First-principles data

formula & space group & functional & result \\
\hline
Sc$_2$ZnAl & Fm$\bar{3}$m, #225 & DFT-PBEsol & conventional cell volume 295.2 Å³; number of formula units Z 4 \\
NbMoCN & Pmn2$_1$, #31 & SevenNet-l3i5 (machine-learned potential) & conventional cell volume 86.04 Å³; number of formula units Z 2 \\
Ge$_5$Si & P3m1, #156 & PET-MAD-S 1.6 (machine-learned potential) & conventional cell volume (6 atoms) 134.4 Å³ \\
In$_4$PbTe$_3$ & I4/mcm, #140 & DFT-PBEsol & conventional cell volume 936.7 Å³; number of formula units Z 4 \\
GaAlAs2 & P3m1 & DFT (LDA) & conventional cell volume 178.1 Å³; number of atoms in the cell 8; volume per atom 22.26 Å³ \\
yavapaiite-type BaGeP2O8 & C2/m & DFT (LDA) & conventional cell volume (Z = 2) 296.2 Å³ \\
CuGaOSe & P3m1 & DFT (r2SCAN) & conventional cell volume (4 atoms) 68.07 Å³ \\
Ge$_3$Si$_7$ & R3m, #160 & DFT-PBEsol & conventional cell volume (hexagonal axes) 627.2 Å³; number of formula units Z 3 \\
AuIn$_2$ & R3m, #160 & DFT-PBE & conventional cell volume (hexagonal axes) 224.2 Å³; number of atoms in the cell 9 \\
Ag2InVO5 & P4mm & PW91 & conventional cell volume (9 atoms) 124.2 Å³ \\
ordered IrSn$_{1.5}$Ge$_{0.5}$ & R$\bar{3}$m, #166 & DFT (r2SCAN) & conventional cell volume (hexagonal axes) 736.9 Å³; number of atoms in the cell 36 \\
ScPaS3 & Cmcm & DFT (r2SCAN) & conventional cell volume (Z = 4) 419.6 Å³ \\
AgTiS$_2$ & P$\bar{3}$m1, #164 & WC & conventional cell volume (4 atoms) 67.44 Å³; volume per atom 16.86 Å³ \\
NbWO$_3$Cl$_4$ & Cm, #8 & r²SCAN+rVV10 & conventional cell volume (Z = 2) 385.7 Å³; volume per atom 21.43 Å³ \\
Cr$_2$Co & Fd$\bar{3}$m, #227 & hybrid DFT (HSE06) & conventional cell volume 264.5 Å³; number of formula units Z 8 \\
Pt2Si & I4/mmm & DFT (r2SCAN) & conventional cell volume 92.64 Å³; number of formula units Z 2 \\
B2SbP & P-4m2 & MS2 & conventional cell volume 57.76 Å³; number of atoms in the cell 4 \\
Cd$_3$Zn$_2$Se$_4$Te & R3m, #160 & DFT (r2SCAN) & conventional cell volume (hexagonal axes) 825.7 Å³; number of formula units Z 3 \\
TiNi2Cd & Fm-3m & DFT (r2SCAN) & conventional cell volume (16 atoms) 219.8 Å³ \\
4H-GeC & P6$_3$mc, #186 & DFT (r2SCAN) & conventional cell volume 95.23 Å³; number of atoms in the cell 8 \\
LaCoGe & P4/nmm, #129 & revTPSS & conventional cell volume 120.1 Å³; number of formula units Z 2 \\
MgCdIn4O8 & F-43m & r²SCAN+rVV10 & conventional cell volume 742.3 Å³; number of atoms in the cell 56; volume per atom 13.26 Å³ \\
TiNi2Cu & Pmmn & r²SCAN+rVV10 & conventional cell volume (8 atoms) 93.41 Å³ \\
Pb$_3$Mn$_5$V$_2$O$_{16}$ & P$\bar{3}$m1, #164 & r²SCAN+U & conventional cell volume 324.0 Å³; number of formula units Z 1 \\